Computed values

Compound  Symmetry  Functional  Result
Ti₂TaP  Cmcm  r2SCAN  hull distance 26 meV atom⁻¹; E_coh 6.03 eV per atom; D(E_F) 0.64 per eV per atom; unrenormalised electronic heat capacity coefficient 6.00 mJ/(mol K²); ρ 8.27 g/cm^3; formation enthalpy with spin-orbit coupling -0.849 eV per atom
Ni₂Rh₂Zn₃  C2/m  r2SCAN  hull distance 109 meV atom⁻¹; E_coh 3.74 eV per atom; D(E_F) 0.61 per eV per atom; unrenormalised electronic heat capacity coefficient 10.15 mJ/(mol K²); ρ 9.82 g/cm^3
Ru4RhPt  C2/m  r2SCAN  hull distance 53 meV atom⁻¹; E_coh 6.02 eV per atom; D(E_F) 0.92 per eV per atom; unrenormalised electronic heat capacity coefficient 13.08 mJ/(mol K²); ρ 14.04 g/cm^3; formation enthalpy with spin-orbit coupling 0.032 eV per atom
HfCoNiCu  Pmmm  r2SCAN  hull distance 117 meV atom⁻¹; E_coh 5.12 eV per atom; D(E_F) 0.15 per eV per atom; unrenormalised electronic heat capacity coefficient 1.44 mJ/(mol K²); ρ 11.66 g/cm^3; formation enthalpy with spin-orbit coupling -0.221 eV per atom
Ca₅Au₄Ge  P4/mmm  r2SCAN  hull distance 58 meV atom⁻¹; E_coh 3.57 eV per atom; D(E_F) 0.56 per eV per atom; unrenormalised electronic heat capacity coefficient 13.2 mJ/(mol K²); ρ 7.49 g/cm^3; formation enthalpy with spin-orbit coupling -0.776 eV per atom
Pt₄B  I4₁/amd  r2SCAN  hull distance 93 meV atom⁻¹; E_coh 5.88 eV per atom; D(E_F) 0.47 per eV per atom; unrenormalised electronic heat capacity coefficient 5.55 mJ/(mol K²); ρ 18.48 g/cm^3; formation enthalpy with spin-orbit coupling -0.066 eV per atom
Sc₅CSe₅  C2/m  r2SCAN  hull distance 43 meV atom⁻¹; E_coh 5.38 eV per atom; D(E_F) 0.26 per eV per atom; unrenormalised electronic heat capacity coefficient 6.6 mJ/(mol K²); ρ 4.69 g/cm^3
Cu5AuZn7  Imm2  r2SCAN  hull distance 65 meV atom⁻¹; E_coh 2.62 eV per atom; D(E_F) 0.25 per eV per atom; unrenormalised electronic heat capacity coefficient 7.7 mJ/(mol K²); ρ 9.16 g/cm^3; formation enthalpy with spin-orbit coupling -0.070 eV per atom
Ba₃Ir₄Si₁₆  I4/mmm  r2SCAN  hull distance 83 meV atom⁻¹; E_coh 5.16 eV per atom; D(E_F) 0.56 per eV per atom; unrenormalised electronic heat capacity coefficient 30.1 mJ/(mol K²); ρ 6.29 g/cm^3; formation enthalpy with spin-orbit coupling -0.409 eV per atom
ErZn₁₂  I4/mmm  r2SCAN  hull distance 0.0 meV atom⁻¹; D(E_F) 0.18 per eV per atom; unrenormalised electronic heat capacity coefficient 5.5 mJ/(mol K²); ρ 8.12 g/cm^3
Hf2Nb4Ga3C3  C2/c  r2SCAN  hull distance 1 meV atom⁻¹; E_coh 6.52 eV per atom; D(E_F) 0.29 per eV per atom; unrenormalised electronic heat capacity coefficient 8.2 mJ/(mol K²); ρ 9.03 g/cm^3; formation enthalpy with spin-orbit coupling -0.707 eV per atom
AgRe₂O₂F₆  C2/m  r2SCAN  hull distance 23 meV atom⁻¹; E_coh 4.59 eV per atom; D(E_F) 0.23 per eV per atom; unrenormalised electronic heat capacity coefficient 5.8 mJ/(mol K²); ρ 6.61 g/cm^3; formation enthalpy with spin-orbit coupling -1.948 eV per atom